1. PbAl2O4 in Ama2, (010) surface: DFT (r2SCAN) surface energy 1.1 J/m²
2. KV4O10F in Cm, no. 8, (0 1 0) surface: DFT (r2SCAN) surface energy 0.2 J/m²
3. CdBe4Te5 in P21, no. 4, (1 0 -2) surface: r²SCAN+rVV10 surface energy 0.5 J/m²
4. K3NbS4 in Pnma, no. 62, (0 0 1) surface, S-terminated, with 2 K beneath: r²SCAN+rVV10 surface energy 0.4 J/m²
5. CaMgGe in Pnma, no. 62, (1 0 0) surface, 11.1 Å slab: r²SCAN+rVV10 surface energy 1.0 J/m²
6. Dy2ZnS4 in Pnma, no. 62, (2 0 1) surface: r²SCAN+rVV10 surface energy 0.9 J/m²
7. HgTe in F-43m, (100) surface, ending in half a plane of Hg over Te: r²SCAN+rVV10 surface energy 0.2 J/m²
8. matlockite-type dysprosium oxychloride, (0 0 1) surface: r²SCAN+rVV10 surface energy 0.3 J/m²
9. HfTe4 in P4/mcc, (110) surface, 13.8 Å film: WC (remark: doubtful: it includes the strain energy of another functional's geometry) surface energy 0.3 J/m²
10. Cu2Ga2TeSe3 in C2, (20-1) surface: DFT (r2SCAN) surface energy 0.4 J/m²
11. V6W5Mo in Immm, (001) surface, 6.4 Å film: BEEF-vdW (remark: doubtful: it includes the strain energy of another functional's geometry) surface energy 3.1 J/m²
12. NbW3Mo2 in Imma, (100) surface: DFT (r2SCAN) surface energy 3.2 J/m²
13. TiNb3Te6 in P6322, no. 182, (11-23) surface: r²SCAN+rVV10 surface energy 0.9 J/m²
14. CdI in P-3m1, no. 164, (01-13) surface: r²SCAN+rVV10 surface energy 0.2 J/m²
15. lanthanum oxytelluride in I4/mmm, no. 139, (0 0 1) surface: DFT (r2SCAN) (remark: may be polar) surface energy 1.6 J/m²
16. cesium hexachloroiridate(IV) in Fm-3m, no. 225, (1 1 1) surface, Cs-terminated, with 3 Cl beneath: r²SCAN+rVV10 surface energy 0.2 J/m²
17. CaCu2O4 in I41/a, no. 88, (1 0 1) surface: r²SCAN+U (remark: may be polar) surface energy 1.6 J/m²
18. ScZr6In in P4/mmm, no. 123, (1 0 1) surface, terminated by a half layer of ZrIn, with 2 Zr beneath: DFT (r2SCAN) surface energy 1.8 J/m²
19. GaIr2O6 in P42/mnm, (110) surface: DFT (r2SCAN) surface energy 1.5 J/m²
20. Sc5GeTe5 in C2/m, no. 12, (0 1 0) surface: r²SCAN+rVV10 surface energy 0.5 J/m²
21. Bi4(P2Se6)3 in P-1, no. 2, (-1 1 1) surface, terminated by 6 Se, with Se beneath: r²SCAN+rVV10 surface energy 0.3 J/m²
22. InGa3Sb4 in P-43m, (331) surface: r²SCAN+rVV10 (remark: may be polar) surface energy 0.8 J/m²
23. Al4(P2S6)3 in C2, (001) surface, ending in 9 S over 3 P: r²SCAN+rVV10 surface energy 0.1 J/m²
24. ZrZn3 in P63/mmc, no. 194, (0001) surface, 8.6 Å slab: PET-OMat-S (machine-learned potential) surface energy 1.4 J/m²
25. Ni2Ta9S6 in P-62m, no. 189, (21-30) surface, nonmagnetic calculation: DFT (r2SCAN) surface energy 1.5 J/m²
26. Nb2CuSi2 in Immm, (110) surface: DFT (r2SCAN) surface energy 1.9 J/m²
27. SrBe3O4 in P6322, no. 182, (10-10) surface: DFT (r2SCAN) surface energy 1.4 J/m²
28. nitrogen trifluoride in P213, no. 198, (1 1 0) surface: r²SCAN+rVV10 surface energy 0.0 J/m²
29. RbBaTaO4 in P4/nmm, no. 129, (0 0 1) surface: DFT (r2SCAN) surface energy 0.2 J/m²
30. Hf2ZrTa2Fe2Os5Ir3Al5 in C2, no. 5, (1 0 1) surface, nonmagnetic calculation: DFT (r2SCAN) surface energy 3.0 J/m²
31. L12 Fe3Ge, (2 1 1) surface: r²SCAN+rVV10 surface energy 2.3 J/m²
32. Sc6Ni8Rh8Si7 in Fm-3m, (100) surface, no spin: DFT (r2SCAN) surface energy 2.2 J/m²